When C₄H₁₂I₂CuN₂₀ (space group P4nc) is calculated with PBEsol+D3(BJ) (remark: another spin order may be lower), the net magnetic moment is 1.00 μB/formula unit.
When NiPdTe (space group Pnma) is calculated with r²SCAN, the net moment is 0.00 μB/formula unit.
When Ca₂CuFeO₃S (space group P4/nmm) is calculated with GGA-PBEsol (remark: doubtful: a reported test of magnetic order or of stability may not show what is said of it; other calculations of this phase find no net moment), the magnetic moment per formula unit is 3.84 μB.
We ran HSE on F₄MnPd (space group Cmmm) and found that its total spin moment is 3.0 μB/formula unit.
We ran r²SCAN on HfAlC (space group P-1) and found that its magnetic moment is 0.00 μB/formula unit.
We ran HSE on CsTlOF2 (space group Cmcm) and found that its net moment is 0.00 μB/formula unit.
We ran r²SCAN on Nb₄Ta₄Ti (space group I4/mmm) and found that its magnetic moment is 0.00 μB per formula unit.
When CoYZn (space group C2/m) is calculated with r²SCAN, the total spin moment is 0.9 μB/formula unit.
When CCa₃Sb (space group Pm3̄m) is calculated with GGA-PBE, the magnetic moment is 0.00 μB/formula unit.
We ran GGA-PBEsol on rock-salt chromium nitride (space group Fm3̄m) (remark: not the ground state) and found that its net moment per formula unit is 1.94 μB.
When CuHfZr (space group Ima2) is calculated with r²SCAN, the total spin moment is 0.00 μB per formula unit.
We ran r2SCAN+rVV10 on Ga₂ORuS₂ (space group P2₁) and found that its magnetic moment is 0.00 μB per formula unit.